{"formula": "monoclinic Al2Mg3Ba", "sg": "C2/m", "xc": "DFT (r2SCAN)", "unscreened Drude plasma energy [eV]": 3.40, "minimum Drude plasma frequency over polarization directions [eV]": 2.48, "energy of the lowest-lying plasmon [eV]": 10.57, "plasmonic figure of merit −ε′/ε″ at 633 nm": 0.15, "αs (opaque sample) [%]": 38, "luminous transmittance T_lum for a 10 nm thin film [%]": 20}
{"formula": "hexagonal Nb5Si3", "sg": "P63/mcm", "xc": "DFT (r2SCAN)", "unscreened Drude plasma energy [eV]": 2.38, "minimum Drude plasma frequency over polarization directions [eV]": 2.08, "energy of the lowest-lying plasmon [eV]": 20.37, "αs (opaque sample) [%]": 42, "luminous transmittance T_lum for a 10 nm thin film [%]": 19, "hyperbolic spectral bandwidth Δ(ħω) [eV]": 0.00}
{"formula": "orthorhombic SnInPt2", "sg": "Pmmn", "xc": "DFT (r2SCAN)", "unscreened Drude plasma energy [eV]": 7.12, "minimum Drude plasma frequency over polarization directions [eV]": 5.64, "energy of the lowest-lying plasmon [eV]": 13.16, "plasmonic figure of merit −ε′/ε″ at 633 nm": 0.93, "αs (opaque sample) [%]": 34}
{"formula": "Zr2AlGe3", "sg": "Amm2", "xc": "DFT (r2SCAN)", "unscreened Drude plasma energy [eV]": 3.55, "minimum Drude plasma frequency over polarization directions [eV]": 2.65, "energy of the lowest-lying plasmon [eV]": 17.64, "αs (opaque sample) [%]": 46, "luminous transmittance T_lum for a 10 nm thin film [%]": 19, "hyperbolic spectral bandwidth Δ(ħω) [eV]": 0.00}